MgZnS2 (Pna2_1, #33), temperature: 300 by r2SCAN+rVV10 -> κ_L,c(300 K) from DFT (r2SCAN) + phonon BTE 13.68 W m⁻¹ K⁻¹
TlLaSiO4 (P212121), temperature: 300 by r2SCAN -> κ_L,c(300 K) from DFT (r2SCAN) + phonon BTE 1.58 W m⁻¹ K⁻¹